* LuFeSi [P4/nmm]: GAM conventional cell volume (6 atoms) 97.61 Å³
* orthorhombic AlIn3N6Sc2 [Pmmm, no. 47]: PET-MAD-S 1.6 (machine-learned potential) conventional cell volume 137.7 Å³, number of atoms in the cell 12
* tetragonal Ba3Cu2HgO10SrTl2 [I4mm, no. 107]: DFT-r2SCAN conventional cell volume (Z = 2) 627.8 Å³
* LaRuFe2O6 [R3]: DFT-PBEsol conventional cell volume (hexagonal axes, Z = 3) 338.0 Å³, volume per atom 11.27 Å³
* Ta2VC2 [R-3m]: DFT-PBEsol conventional cell volume (hexagonal axes) 175.2 Å³, number of formula units Z 3, volume per atom 11.68 Å³
* orthorhombic AgBiF4 [Cmmm, no. 65]: DFT-PBEsol conventional cell volume (12 atoms) 216.6 Å³
* tetragonal As2La2Ni2SiSn [P4mm, no. 99]: PET-OMat-S (machine-learned potential) conventional cell volume (8 atoms) 172.6 Å³, volume per atom 21.58 Å³
* Er4Au3Li [P4/mmm]: DFT-PBEsol (remark: not the ground state) conventional cell volume 185.4 Å³, number of formula units Z 1
* tetragonal Al4Cu5In [P4/mmm, no. 123]: r2SCAN+SOC conventional cell volume (10 atoms) 138.1 Å³, volume per atom 13.81 Å³
* SrMg [Pm-3m]: MACE-MPA-0 (machine-learned potential) conventional cell volume 73.31 Å³, number of formula units Z 1, volume per atom 36.65 Å³
* monoclinic Co3O6Rb [C2/m, no. 12]: DFT-PBEsol conventional cell volume 266.3 Å³, number of formula units Z 2
* cubic SeTi3 [Pm-3n, no. 223]: DFT-PBEsol conventional cell volume 121.8 Å³, number of formula units Z 2
* rock-salt cadmium monoxide: DFT-PBE conventional cell volume (8 atoms) 110.1 Å³
* orthorhombic Be2O3Zn [Cmc21, no. 36]: r2SCANh conventional cell volume 195.1 Å³, number of formula units Z 4, volume per atom 8.130 Å³
* trigonal CsRbSb2Zn2 [P-3m1, no. 164]: DFT-r2SCAN conventional cell volume 210.6 Å³, number of formula units Z 1
* trigonal AuY3Zn2 [P-3m1, no. 164]: SOGGA conventional cell volume 131.1 Å³, number of atoms in the cell 6